DFT results

VMg5O6 (C2/m, #12) | r2SCAN+U | conventional cell volume (Z = 2): 227.0 Å³
Mg3Se2Te (P3m1) | HSE06 | unit cell volume (Z = 1): 171.5 Å³
C10H6Te2 (P-1) | r2SCAN+D3(BJ) | unit cell volume: 453.1 Å³ | number of formula units Z: 2
Sn4Sr3As4 (C2/m, #12) | r2SCAN+rVV10 | unit cell volume: 631.8 Å³ | number of atoms in the cell: 22
Bi2GaZr3TaHf2 (Amm2, #38) | SCAN | volume of the unit cell: 386.1 Å³ | number of atoms in the cell: 18
Al6PSb5 (Pm) | PBEsol | unit cell volume: 332.0 Å³ | number of atoms in the cell: 12 | volume per atom: 27.67 Å³
SiTe (silicon monotelluride) (Cmc21, #36) | SevenNet-l3i5+D3(BJ) (machine-learned potential) (remark: doubtful) | conventional cell volume: 221.9 Å³ | number of atoms in the cell: 8
VSi3C4 (Cm, #8) | PBEsol | conventional cell volume (16 atoms): 170.5 Å³
Ca3Y2ScPt6 (C2) | r2SCAN+SOC | conventional cell volume: 521.4 Å³ | number of atoms in the cell: 24
LiCaAs (P4/nmm) | r2SCAN | cell volume (6 atoms): 124.2 Å³ | volume per atom: 20.71 Å³
Cd2Mg3STe4 (R3m) | PBEsol | volume of the unit cell (hexagonal axes): 948.6 Å³ | number of formula units Z: 3
Sn3IrNa (P3121, #152) | PBE | cell volume (15 atoms): 362.2 Å³
Ba3SSe2 (P-3m1, #164) | r2SCAN | unit-cell volume: 212.9 Å³ | number of formula units Z: 1 | volume per atom: 35.48 Å³
Hf3Ti3Mo2WCu3 (Imm2) | PBEsol | unit cell volume: 380.3 Å³ | number of formula units Z: 2 | volume per atom: 15.85 Å³
MnGaGe (Fmmm) | PBEsol | unit cell volume (Z = 8): 345.8 Å³
Al3GaN3As (Pm, #6) | LDA | cell volume V: 103.1 Å³ | number of formula units Z: 1